Computed values

[r²SCAN + SOC] Ge3F8 [P21/c], holes: thermoelectric power (TEP) at room temperature with doping of 1e+18 per cubic centimetre = 667 μV/K, thermoelectric power (TEP) at room temperature with doping of 1e+19 per cubic centimetre = 469 μV/K, thermoelectric power (TEP) at room temperature with doping of 1e+20 per cubic centimetre = 272 μV/K, thermoelectric power (TEP) at room temperature with doping of 1e+21 per cubic centimetre = 93 μV/K
[HSE06 + SOC] Sr3InP3 [Pnma, #62], p-type transport: thermoelectric power (TEP) at room temperature with doping of 1e+18 per cubic centimetre = 454 μV/K, thermoelectric power (TEP) at room temperature with doping of 1e+19 per cubic centimetre = 264 μV/K, thermoelectric power (TEP) at room temperature with doping of 1e+20 per cubic centimetre = 115 μV/K, thermoelectric power (TEP) at room temperature with doping of 1e+21 per cubic centimetre = 37 μV/K
[r²SCAN + SOC] ordered Cs0.4Li0.6I [C2/m, #12], n-type conduction: thermoelectric power (TEP) at room temperature with doping of 1e+18 per cubic centimetre = -465 μV/K, thermoelectric power (TEP) at room temperature with doping of 1e+19 per cubic centimetre = -272 μV/K, thermoelectric power (TEP) at room temperature with doping of 1e+20 per cubic centimetre = -108 μV/K, thermoelectric power (TEP) at room temperature with doping of 1e+21 per cubic centimetre = -16 μV/K
[r²SCAN + SOC] Hg2CdSe2S [Cmc21], electrons (remark: The undoped crystal's own electrons and holes change the coefficient by 10 μV/K or more up to 10¹⁸ per cm³ at 600 K and up to 10¹⁹ at 900 K, and the second set's often at heavier doping and lower temperature too. Those values hang on the gap, and on giving electrons and holes the same relaxation time. r2SCAN usually makes a gap too narrow. HSE06 gives these bands a gap of 0.54 eV): thermoelectric power (TEP) at room temperature with doping of 1e+18 per cubic centimetre = -90 μV/K, thermoelectric power (TEP) at room temperature with doping of 1e+19 per cubic centimetre = -41 μV/K
[r²SCAN + SOC] LiBeAs [P4/nmm, #129], p-type transport: thermoelectric power (TEP) at room temperature with doping of 1e+18 per cubic centimetre = 497 μV/K, thermoelectric power (TEP) at room temperature with doping of 1e+19 per cubic centimetre = 314 μV/K, thermoelectric power (TEP) at room temperature with doping of 1e+20 per cubic centimetre = 155 μV/K, thermoelectric power (TEP) at room temperature with doping of 1e+21 per cubic centimetre = 38 μV/K
[HSE06 + SOC] ordered SnTe0.75Se0.25 [Cmmm, #65], p-type transport: thermoelectric power (TEP) at room temperature with doping of 1e+18 per cubic centimetre = -12 μV/K, thermoelectric power (TEP) at room temperature with doping of 1e+19 per cubic centimetre = 56 μV/K, thermoelectric power (TEP) at room temperature with doping of 1e+20 per cubic centimetre = 67 μV/K
[r²SCAN + SOC] β-AgGaO2, p-type transport (remark: The undoped crystal's own electrons and holes change the coefficient by 10 μV/K or more up to 10¹⁹ per cm³ at 600 K and up to 10²⁰ at 900 K, and the second set's often at heavier doping and lower temperature too. Those values, of which some even have their sign reversed, hang on the gap, and on giving electrons and holes the same relaxation time. r2SCAN usually makes a gap too narrow. HSE06 gives these bands a gap of 1.78 eV; The holes are so heavy that they may hop rather than move in bands, which the calculation assumes): thermoelectric power (TEP) at room temperature with doping of 1e+18 per cubic centimetre = 781 μV/K, thermoelectric power (TEP) at room temperature with doping of 1e+19 per cubic centimetre = 583 μV/K, thermoelectric power (TEP) at room temperature with doping of 1e+20 per cubic centimetre = 385 μV/K, thermoelectric power (TEP) at room temperature with doping of 1e+21 per cubic centimetre = 188 μV/K
[HSE06 + SOC] ordered W0.75Mo0.25Se2 [P-6m2, #187], n-type conduction: thermoelectric power (TEP) at room temperature with doping of 1e+18 per cubic centimetre = -535 μV/K, thermoelectric power (TEP) at room temperature with doping of 1e+19 per cubic centimetre = -342 μV/K, thermoelectric power (TEP) at room temperature with doping of 1e+20 per cubic centimetre = -171 μV/K, thermoelectric power (TEP) at room temperature with doping of 1e+21 per cubic centimetre = -47 μV/K
[r²SCAN + SOC] ZnAlPS [R3m, #160], p-type transport: thermoelectric power (TEP) at room temperature with doping of 1e+18 per cubic centimetre = 534 μV/K, thermoelectric power (TEP) at room temperature with doping of 1e+19 per cubic centimetre = 340 μV/K, thermoelectric power (TEP) at room temperature with doping of 1e+20 per cubic centimetre = 165 μV/K, thermoelectric power (TEP) at room temperature with doping of 1e+21 per cubic centimetre = 48 μV/K
[HSE06 + SOC] TeSe2 [R-3m, #166], n-type conduction: thermoelectric power (TEP) at room temperature with doping of 1e+18 per cubic centimetre = -200 μV/K, thermoelectric power (TEP) at room temperature with doping of 1e+19 per cubic centimetre = -73 μV/K, thermoelectric power (TEP) at room temperature with doping of 1e+20 per cubic centimetre = -33 μV/K
[HSE06 + SOC] Ag2Ga2TeSe3 [C2], electrons: thermoelectric power (TEP) at room temperature with doping of 1e+18 per cubic centimetre = -222 μV/K, thermoelectric power (TEP) at room temperature with doping of 1e+19 per cubic centimetre = -76 μV/K, thermoelectric power (TEP) at room temperature with doping of 1e+20 per cubic centimetre = -21 μV/K
[HSE06 + SOC] Y4Zr3O12 [P-1], holes: thermoelectric power (TEP) at room temperature with doping of 1e+18 per cubic centimetre = 724 μV/K, thermoelectric power (TEP) at room temperature with doping of 1e+19 per cubic centimetre = 526 μV/K, thermoelectric power (TEP) at room temperature with doping of 1e+20 per cubic centimetre = 331 μV/K, thermoelectric power (TEP) at room temperature with doping of 1e+21 per cubic centimetre = 150 μV/K
[HSE06 + SOC] HgAu2F8 [P4/mcc], holes: thermoelectric power (TEP) at room temperature with doping of 1e+18 per cubic centimetre = 687 μV/K, thermoelectric power (TEP) at room temperature with doping of 1e+19 per cubic centimetre = 490 μV/K, thermoelectric power (TEP) at room temperature with doping of 1e+20 per cubic centimetre = 298 μV/K, thermoelectric power (TEP) at room temperature with doping of 1e+21 per cubic centimetre = 141 μV/K
[HSE06 + SOC] stibioclaudetite (SbAsO3), p-type transport: thermoelectric power (TEP) at room temperature with doping of 1e+18 per cubic centimetre = 716 μV/K, thermoelectric power (TEP) at room temperature with doping of 1e+19 per cubic centimetre = 518 μV/K, thermoelectric power (TEP) at room temperature with doping of 1e+20 per cubic centimetre = 320 μV/K, thermoelectric power (TEP) at room temperature with doping of 1e+21 per cubic centimetre = 128 μV/K
[r²SCAN + SOC] Mg6HfO8 [Fm-3m], electrons: thermoelectric power (TEP) at room temperature with doping of 1e+18 per cubic centimetre = -369 μV/K, thermoelectric power (TEP) at room temperature with doping of 1e+19 per cubic centimetre = -182 μV/K, thermoelectric power (TEP) at room temperature with doping of 1e+20 per cubic centimetre = -53 μV/K
[r²SCAN + SOC] Ca4SiN4 [P21/c, #14], n-type conduction: thermoelectric power (TEP) at room temperature with doping of 1e+18 per cubic centimetre = -415 μV/K, thermoelectric power (TEP) at room temperature with doping of 1e+19 per cubic centimetre = -224 μV/K, thermoelectric power (TEP) at room temperature with doping of 1e+20 per cubic centimetre = -77 μV/K
[HSE06 + SOC] CdTe [P6422, #181], p-type transport: thermoelectric power (TEP) at room temperature with doping of 1e+18 per cubic centimetre = 479 μV/K, thermoelectric power (TEP) at room temperature with doping of 1e+19 per cubic centimetre = 284 μV/K, thermoelectric power (TEP) at room temperature with doping of 1e+20 per cubic centimetre = 103 μV/K, thermoelectric power (TEP) at room temperature with doping of 1e+21 per cubic centimetre = 18 μV/K
[r²SCAN + SOC] MgCd2O3 [Cc, #9], n-type conduction: thermoelectric power (TEP) at room temperature with doping of 1e+18 per cubic centimetre = -298 μV/K, thermoelectric power (TEP) at room temperature with doping of 1e+19 per cubic centimetre = -125 μV/K, thermoelectric power (TEP) at room temperature with doping of 1e+20 per cubic centimetre = -35 μV/K
[r²SCAN + SOC] perovskite CaSnO3, n-type conduction: thermoelectric power (TEP) at room temperature with doping of 1e+18 per cubic centimetre = -380 μV/K, thermoelectric power (TEP) at room temperature with doping of 1e+19 per cubic centimetre = -192 μV/K, thermoelectric power (TEP) at room temperature with doping of 1e+20 per cubic centimetre = -58 μV/K
[r²SCAN + SOC] chalcopyrite BeSnP2, n-type conduction: thermoelectric power (TEP) at room temperature with doping of 1e+18 per cubic centimetre = -459 μV/K, thermoelectric power (TEP) at room temperature with doping of 1e+19 per cubic centimetre = -264 μV/K, thermoelectric power (TEP) at room temperature with doping of 1e+20 per cubic centimetre = -97 μV/K, thermoelectric power (TEP) at room temperature with doping of 1e+21 per cubic centimetre = -41 μV/K
[r²SCAN + SOC] TaFeP [Pnma, #62], p-type transport (remark: The undoped crystal's own electrons and holes change the coefficient by 10 μV/K or more up to 10²¹ per cm³ at 300 K, up to 10²¹ at 600 K and up to 10²¹ at 900 K, and the second set's often at heavier doping and lower temperature too. Those values, of which some even have their sign reversed, hang on the overlap, and on giving electrons and holes the same relaxation time. r2SCAN can close a real gap. HSE06 gives these bands no gap): thermoelectric power (TEP) at room temperature with doping of 1e+18 per cubic centimetre = -5 μV/K, thermoelectric power (TEP) at room temperature with doping of 1e+19 per cubic centimetre = -5 μV/K, thermoelectric power (TEP) at room temperature with doping of 1e+20 per cubic centimetre = -5 μV/K, thermoelectric power (TEP) at room temperature with doping of 1e+21 per cubic centimetre = -5 μV/K
[r²SCAN + SOC] MgZn7Se8 [F-43m], electrons: thermoelectric power (TEP) at room temperature with doping of 1e+18 per cubic centimetre = -240 μV/K, thermoelectric power (TEP) at room temperature with doping of 1e+19 per cubic centimetre = -86 μV/K, thermoelectric power (TEP) at room temperature with doping of 1e+20 per cubic centimetre = -23 μV/K
[HSE06 + SOC] Sr2BN2Cl [Pnma, #62], n-type conduction: thermoelectric power (TEP) at room temperature with doping of 1e+18 per cubic centimetre = -382 μV/K, thermoelectric power (TEP) at room temperature with doping of 1e+19 per cubic centimetre = -193 μV/K, thermoelectric power (TEP) at room temperature with doping of 1e+20 per cubic centimetre = -58 μV/K
[r²SCAN + SOC] AgCu2PSe4 [I-42m, #121], p-type transport (remark: The undoped crystal's own electrons and holes change the coefficient by 10 μV/K or more up to 10¹⁸ per cm³ at 600 K and up to 10¹⁹ at 900 K, and the second set's often at heavier doping and lower temperature too. Those values, of which some even have their sign reversed, hang on the gap, and on giving electrons and holes the same relaxation time. r2SCAN usually makes a gap too narrow. HSE06 gives these bands a gap of 1.22 eV): thermoelectric power (TEP) at room temperature with doping of 1e+18 per cubic centimetre = 473 μV/K, thermoelectric power (TEP) at room temperature with doping of 1e+19 per cubic centimetre = 291 μV/K, thermoelectric power (TEP) at room temperature with doping of 1e+20 per cubic centimetre = 164 μV/K, thermoelectric power (TEP) at room temperature with doping of 1e+21 per cubic centimetre = 84 μV/K